DFT results

1. Li4Pm2TlAl [R-3m, rhombohedral]: r2SCAN (remark: 4f moments left out) net magnetic moment 0.00 μB per formula unit
2. Ga2AlTe3 [C2/m, monoclinic]: r2SCAN magnetic moment 0.00 μB/formula unit
3. KAlSiO4 [P31c, trigonal]: r2SCAN+rVV10 magnetic moment 0.00 μB per formula unit
4. Cu3Co3O8 [P-4m2, tetragonal]: r2SCAN+U total magnetic moment 6.00 μB/formula unit